Compound, Space group, Method, Result
MgGa2Cl8, C2/c, r2SCAN+rVV10, nearest neighbours (Ga–Cl) 2.13 Å; nearest neighbours (Mg–Cl) 2.50 Å
In4Te3, Pnnm, r2SCAN+rVV10, nearest neighbours (In–In) 2.78 Å; nearest neighbours (In–Te) 2.83 Å
BiMgS2Cl, C2/m, r2SCAN, nearest neighbours (Mg–S) 2.53 Å; nearest neighbours (Mg–Cl) 2.57 Å; nearest neighbours (Bi–S) 2.60 Å
CaLaON, Pmma, r2SCAN, nearest neighbours (La–N) 2.35 Å; nearest neighbours (Ca–N) 2.37 Å; nearest neighbours (Ca–O) 2.44 Å
RbPbBr3, Cmcm, r2SCAN+rVV10, nearest neighbours (Pb–Br) 2.98 Å; nearest neighbours (Rb–Br) 3.40 Å
YAu2, Cmcm, r2SCAN, nearest neighbours (Y–Au) 2.90 Å; nearest neighbours (Au–Au) 2.94 Å
Rb2Mg2O3, P21/c, r2SCAN, nearest neighbours (Mg–O) 1.98 Å; nearest neighbours (Rb–O) 2.67 Å
Rb4RuH6, R-3c, r2SCAN, nearest neighbours (Ru–H) 1.77 Å; nearest neighbours (Rb–H) 2.79 Å
ScMgAu, Pnma, r2SCAN, nearest neighbours (Sc–Au) 2.79 Å; nearest neighbours (Mg–Au) 2.92 Å
CuNbO3, P21/c, r2SCAN, nearest neighbours (Nb–O) 1.88 Å; nearest neighbours (Cu–O) 1.94 Å
CaAu(SeO3)2, C2/c, r2SCAN, nearest neighbours (Se–O) 1.66 Å; nearest neighbours (Au–O) 2.14 Å; nearest neighbours (Ca–O) 2.45 Å
U2RuGa8, P4/mmm, r2SCAN, nearest neighbours (Ru–Ga) 2.53 Å; nearest neighbours (Ga–Ga) 2.69 Å; nearest neighbours (U–Ga) 2.99 Å
Ca2RhPt3Ga4, P-4m2, r2SCAN, nearest neighbours (Pt–Ga) 2.48 Å; nearest neighbours (Rh–Ga) 2.48 Å; nearest neighbours (Ca–Ga) 3.23 Å
VW2Al, P42/mmc, r2SCAN, nearest neighbours (V–V) 2.41 Å; nearest neighbours (W–W) 2.48 Å; nearest neighbours (W–Al) 2.71 Å
TaTcRuSi, F-43m, r2SCAN, nearest neighbours (Ta–Ru) 2.64 Å; nearest neighbours (Tc–Si) 2.64 Å
CaY2AgAu2In3, Amm2, r2SCAN, nearest neighbours (Ag–In) 2.82 Å; nearest neighbours (Au–In) 2.91 Å; nearest neighbours (Y–Au) 3.05 Å; nearest neighbours (Ca–Au) 3.11 Å